La2AgAl2Si [C2/m]
functional: r2SCAN
volume: 22 Å^3/atom